First-principles data

crystal, symmetry, case, functional, result, experiment
tetragonal La2IrPd3Sb4, "P-4m2, tetragonal", -, r2SCAN, average interband ε₂ between 800 and 2500 nm 33, -
I-Cu2WS4, I-42m, -, "a thermal average over PBEsol's bands (fitted to HSE06's, with spin-orbit coupling)", electron conductivity effective mass (HSE06) 1.896 mₑ, -
cubic TiV3F4, "Pm-3m, cubic", non-spin-polarized, r2SCAN, E_f -0.67 eV atom⁻¹, -
orthorhombic zinc telluride (ZnTe), "Pmmn, orthorhombic", "(100)-oriented surface, 8.6 Å thick film", PBEsol+U, valence band maximum below the vacuum level 5.52 eV, "ZnTe (cubic): surface ionisation energy 5.76 eV (298 K, photoelectric threshold)"
orthorhombic ScHf3Ru4, "Pmmm, orthorhombic", -, r2SCAN, Re(ε) at 633 nm 4.9; ε_2 at 633 nm 24, -
triclinic C20H16Br2, "P-1, triclinic", -, r²SCAN+rVV10, electron DOS effective mass 2.8 mₑ; N_c at 300 K 1.2e+20 cm⁻³; energy of the next conduction band above the lowest one 0.40 eV; hole effective mass 5.8 mₑ; m_dh* 6.1 mₑ; N_V (300 K) 3.8e+20 cm⁻³, -
monoclinic Rb2KPbF8, "P2/m, monoclinic", -, r2SCAN, saturation magnetization 0.050 T, -
monoclinic palladium diselenide (PdSe2), "C2/c, monoclinic", for T = 600 K, r2SCAN, median mean free path of heat carriers 23 nm; median speed of heat-carrying phonons 1.9 km s⁻¹; median heat-carrier lifetime 11 ps, -